| Compound | Space group | Theory | Atomic volume [Å3/atom] |
|---|---|---|---|
| orthorhombic Dy1 Rb1 Te3 Zn1 | Cmcm | r2SCAN+rVV10 | 34 |